Computed values

Q: What does DFT-r2SCAN give for RhTi2Se4 [C2/m, No. 12]?
A: The magnetic moment is 0.00 μB per formula unit.

Task: estimate the DFT-r2SCAN result for MnFeRu2 [Ama2].
Answer: magnetic moment 0.15 μB per formula unit

Q: What does HSE03 give for barium vanadium trisulfide (BaVS3) [P6_3/mmc, No. 194]?
A: The magnetic moment is 1.00 μB per formula unit.

Q: What does BLYP give for chalcanthite (CuSO4·5H2O)?
A: The magnetic moment is 1.00 μB per formula unit.

Task: estimate the DFT-r2SCAN result for YSc2Zr [C2/m, No. 12].
Answer: magnetic moment 0.00 μB per formula unit

Task: estimate the DFT-r2SCAN result for RbLiCdO2 [C2/m, No. 12].
Answer: magnetic moment 0.00 μB per formula unit

Task: estimate the DFT (LDA) result for LaBiRu2O6 [R32, No. 155] (remark: another spin order may be lower).
Answer: magnetic moment 1.58 μB per formula unit

Task: estimate the DFT-r2SCAN result for GdBiO3 [P2_1/m, No. 11].
Answer: magnetic moment 0.00 μB per formula unit

Task: estimate the DFT-r2SCAN result for ThN6 [P63/m].
Answer: magnetic moment 0.00 μB per formula unit

Q: What does DFT-r2SCAN give for EuCuP [P63/mmc]?
A: The magnetic moment is 7.01 μB per formula unit.

Task: estimate the rSCAN result for VFe3N [Pm-3m, No. 221] (remark: doubtful; another spin order may be lower).
Answer: magnetic moment 4.19 μB per formula unit

Q: What does r2SCAN+rVV10 give for Cu3SnO5 [P1, No. 1]?
A: The magnetic moment is 0.00 μB per formula unit.